Calculated properties

Pt3RhTe8 [R-3m] / r²SCAN+rVV10 / abs. cross section per particle volume (small sphere in water, 400–700 nm): 14 μm²/μm³ / abs. cross section per particle volume (small sphere in water, 700–1350 nm): 4.6 μm²/μm³
YO(NO3) (yttrium oxide nitrate) [Pcca], electrons / r²SCAN + SOC (remark: The electrons are so heavy that they may hop rather than move in bands, which the calculation assumes) / Seebeck coefficient at 300 K and a carrier concentration of 1e+18 cm⁻³: -790 μV/K / Seebeck coefficient at 300 K and a carrier concentration of 1e+19 cm⁻³: -592 μV/K / Seebeck coefficient at 300 K and a carrier concentration of 1e+20 cm⁻³: -393 μV/K / Seebeck coefficient at 300 K and a carrier concentration of 1e+21 cm⁻³: -192 μV/K